r2SCAN run on DyMoO4F (P21/c) finished: electron Fröhlich parameter αe = 6.30, hole Fröhlich coupling constant = 5.57, average LO phonon energy = 54 meV
r2SCAN run on Be2Ge2AsP3 (C2) finished: electron Fröhlich parameter αe = 0.117, polaron binding energy for electrons = 5.4 meV, hole Fröhlich coupling constant = 0.116, h⁺ polaron binding energy = 5.4 meV, average LO phonon energy = 46 meV
r2SCAN run on Ca2MgWO6 (P21/c) finished: electron Fröhlich parameter αe = 3.47, polaron binding energy for electrons = 278 meV, polaron effective mass m*p (electron) = 3.8 mₑ, average LO phonon energy = 76 meV
r2SCAN run on PtGeS (Pca21) finished: electron Fröhlich parameter αe = 0.159, polaron binding energy for electrons = 4.8 meV, polaron effective mass m*p (electron) = 0.25 mₑ, hole Fröhlich coupling constant = 0.219, h⁺ polaron binding energy = 6.6 meV, hole-polaron mass m_pol = 0.43 mₑ